Calculated properties

Q: What does r2SCAN+rVV10 give for TiPtSb (F-43m, cubic)?
A: The unit cell volume is 240.0 Å³ and the number of atoms in the cell is 12.

Task: estimate the r²SCAN result for Th2Mn2Ge2C (P42/nmc).
Answer: volume of the conventional unit cell 285.5 Å³ and number of atoms in the cell 14

Q: What does r2SCAN+U give for CsFeF4 (P4/nmm, tetragonal)?
A: The unit-cell volume (24 atoms) is 399.6 Å³.

Task: estimate the r²SCAN result for Ta5Au (Cmmm, orthorhombic).
Answer: conventional cell volume 212.8 Å³ and number of formula units Z 2